Computed values

| compound | space group | theory | phonon entropy at 50 K [J/(mol K)] | phonon entropy at 100 K [J/(mol K)] | phonon entropy at 200 K [J/(mol K)] | phonon entropy at 298 K [J/(mol K)] | phonon entropy at 600 K [J/(mol K)] | phonon entropy at 1000 K [J/(mol K)] | experiment |
|---|---|---|---|---|---|---|---|---|---|
| Ce1 Li2 P2 | P-3m1 | DFT (r2SCAN) | 7.5 | 30.5 | 83.0 | 124.0 | 205.5 | 268.0 | - |
| Cr3 Cu1 O8 | C2/m | r²SCAN+U | 12 | 50 | 140 | 218 | 391 | 535 | - |
| lithium zinc thiophosphate (LiZnPS4) | I-4 | DFT (r2SCAN) | 18.9 | 56.7 | 126.7 | 181.3 | 292.6 | 379.4 | - |
| L12 FePd3 | - | DFT (r2SCAN) | 14.0 | 48.8 | 105.2 | 142.4 | 210.4 | 260.8 | - |
| As2 Ba2 O5 | P21/c | DFT (r2SCAN) | 31.5 | 90.0 | 184.5 | 254.7 | 396.0 | 506.7 | - |
| Mn3TiO8 | P63mc | r²SCAN+U | 5 | 24 | 91 | 162 | 334 | 476 | - |
| chromium niobate (CrNbO4) | C2/m | r²SCAN+U | 3.0 | 17.4 | 57.6 | 96.0 | 183.0 | 255.0 | - |
| Ba6 S2 Se1 Te3 | C2/m | r²SCAN+rVV10 | 97 | 244 | 431 | 547 | 754 | 906 | - |
| tricalcium tungstate (Ca3WO6) | P21/c | DFT (r2SCAN) | 13 | 50 | 134 | 205 | 357 | 479 | - |
| Ca4As2Te | Fd-3m | r²SCAN+rVV10 | 36.4 | 98.0 | 195.3 | 260.4 | 379.4 | 467.6 | - |
| Cu1 Mg1 P2 Y1 | P3m1 | DFT (r2SCAN) | 13.0 | 44.5 | 103.0 | 146.0 | 228.5 | 291.0 | - |
| Cl1 O8 P1 Pr4 | Pmn21 | DFT (r2SCAN) | 36 | 104 | 228 | 328 | 536 | 706 | - |
| SrAg2GeSe2S2 | C2 | DFT (r2SCAN) | 64.0 | 143.2 | 254.4 | 328.0 | 463.2 | 564.0 | - |
| Pd1 S1 Sn1 | P213 | DFT (r2SCAN) | 8.7 | 30.6 | 69.0 | 95.7 | 146.1 | 183.9 | - |
| O9 P2 Ti2 | C2/m | DFT (r2SCAN) | 8 | 38 | 116 | 190 | 363 | 514 | - |
| zinc telluride (ZnTe) | P6422 | r²SCAN+rVV10 | 14.0 | 35.4 | 65.2 | 84.2 | 118.4 | 143.8 | ZnTe (F-43m): standard entropy 78.2 J/(mol K) (298 K) |
| TiMn2 | P63/mmc | DFT (r2SCAN) | 3.0 | 18.6 | 53.7 | 79.8 | 129.6 | 167.4 | - |
| 6H-perovskite Ba3FeIr2O9 | - | r²SCAN+U | 32 | 108 | 252 | 366 | 602 | 786 | - |
| B1 Co3 Fe1 Y1 | P6/mmm | DFT (r2SCAN) | 10.2 | 43.8 | 110.4 | 159.6 | 256.8 | 331.8 | - |
| Co1 La1 N3 | P-1 | DFT (r2SCAN) | 13.0 | 38.5 | 82.5 | 117.0 | 189.5 | 248.5 | - |
| Er3 Nd1 S6 | P21/m | DFT (r2SCAN) | 34 | 106 | 231 | 320 | 487 | 613 | - |
| B36 C1 Ca2 Si9 | Cm | DFT (r2SCAN) | 5 | 48 | 211 | 418 | 998 | 1541 | - |
| O6 Ru1 Sb1 Sn1 | P42nm | DFT (r2SCAN) | 5.4 | 30.6 | 93.6 | 151.2 | 282.6 | 391.5 | - |
| Mg1 S1 Se1 Zn1 | R3m | DFT (r2SCAN) | 13.2 | 40.0 | 88.0 | 122.8 | 189.2 | 239.2 | - |